orthorhombic AlMoNi (Imma)
functional: SOGGA
volume of the conventional unit cell (12 atoms): 153.2 Å³

triclinic BaSiTe3 (P-1)
functional: MACE-MPA-0+D3(BJ) (machine-learned potential)
cell volume (10 atoms): 345.4 Å³

triclinic I2S2Ti (P-1)
functional: PET-OMat-S+D3(BJ) (machine-learned potential)
unit-cell volume: 267.3 Å³
number of formula units Z: 2

tetragonal SiTe4 (P-4)
functional: r²SCAN
volume of the conventional unit cell: 184.1 Å³
number of formula units Z: 1

WPt2Cu (Cmmm)
functional: SevenNet-l3i5 (machine-learned potential)
remark: doubtful: it relaxed to a cell whose proportions differ from the given one's by over 8%
cell volume: 118.7 Å³
number of formula units Z: 2

PrIrSi (P4/nmm)
functional: PBEsol
cell volume (6 atoms): 115.5 Å³

NbAl3 (Pm-3m)
functional: vdW-DF3-opt1
cell volume V (Z = 1): 63.43 Å³

rhombohedral CsGa5Th2 (R-3m)
functional: r2SCAN+rVV10
unit cell volume (hexagonal axes): 1312 Å³
number of formula units Z: 6
volume per atom: 27.33 Å³

orthorhombic Ir4LiMgSn4 (Pmm2)
functional: PET-MAD-S 1.6 (machine-learned potential)
unit cell volume (10 atoms): 184.9 Å³
volume per atom: 18.49 Å³

monoclinic O8Si3Sn (C2)
functional: PBEsol
unit cell volume: 373.6 Å³
number of formula units Z: 2
volume per atom: 15.57 Å³

Zr2RuIn (P4/mmm)
functional: PET-OMAD-S (machine-learned potential)
unit cell volume: 77.55 Å³
number of atoms in the cell: 4
volume per atom: 19.39 Å³

GaAl3N2As2 (P3m1)
functional: PET-OMat-S (machine-learned potential)
unit cell volume: 133.6 Å³
number of formula units Z: 1
volume per atom: 16.70 Å³

VCr2Rh5 (I4/mmm)
functional: PBEsol
volume of the unit cell (Z = 2): 207.3 Å³
volume per atom: 12.96 Å³

monoclinic SSeW (C2/m)
functional: rev-vdW-DF2
cell volume V: 471.8 Å³
number of atoms in the cell: 24

rock-salt HfN
functional: r2SCAN+SOC
unit cell volume: 92.55 Å³
number of atoms in the cell: 8

zinc-blende CdS (F-43m)
functional: r²SCAN
cell volume V (Z = 4): 203.4 Å³
volume per atom: 25.43 Å³

orthorhombic Bi3I2LiO4 (Amm2)
functional: r²SCAN
conventional cell volume (20 atoms): 421.0 Å³

tetragonal Ge4NiPd4PtRu2 (I-42m)
functional: SevenNet-l3i5 (machine-learned potential)
unit cell volume: 368.6 Å³
number of atoms in the cell: 24
volume per atom: 15.36 Å³

tetragonal F2InN2Ta (P-4m2)
functional: PBE
unit cell volume (Z = 1): 71.68 Å³

HfZrNi8As4 (Cmmm)
functional: PBEsol
cell volume V: 361.9 Å³
number of atoms in the cell: 28
volume per atom: 12.92 Å³

monoclinic Mo3NbS3Se5 (Pm)
functional: LDA
unit cell volume (12 atoms): 229.0 Å³
volume per atom: 19.08 Å³

orthorhombic Al4RhRu3 (Pmmm)
functional: PBEsol
conventional cell volume (Z = 1): 105.2 Å³
volume per atom: 13.15 Å³

tetragonal AgBO2 (I-42d)
functional: r2SCAN+rVV10
conventional cell volume: 146.8 Å³
number of formula units Z: 4
volume per atom: 9.178 Å³

orthorhombic O8SnTi3 (Pmma)
functional: r2SCAN+U
unit cell volume (24 atoms): 288.5 Å³

hexagonal HfSe2 (P6_3/mmc)
functional: PBE+D3(BJ)
unit cell volume: 145.0 Å³
number of atoms in the cell: 6

orthorhombic AlCuTi2 (Cmmm)
functional: EAM (force field)
volume of the unit cell (Z = 2): 128.1 Å³

Mg3Pd (Fm-3m)
functional: PBE
volume of the conventional unit cell: 294.4 Å³
number of atoms in the cell: 16
volume per atom: 18.40 Å³

Ga4AlP4As (R3m)
functional: GFN1-xTB (tight binding)
cell volume V (hexagonal axes): 674.3 Å³
number of formula units Z: 3

Ga4N3P (P3m1)
functional: MACE-MPA-0 (machine-learned potential)
cell volume (8 atoms): 108.7 Å³

trigonal Ag2RbS4Sb (P3_221)
functional: revPBE
remark: it relaxed far from the starting structure
conventional cell volume: 777.6 Å³
number of formula units Z: 3
volume per atom: 32.40 Å³

triclinic Hf3Lu4O12 (P-1)
functional: r2SCAN+rVV10
unit cell volume: 472.7 Å³
number of atoms in the cell: 38
volume per atom: 12.44 Å³

In7Sn (Fm-3m)
functional: r²SCAN
cell volume (32 atoms): 841.9 Å³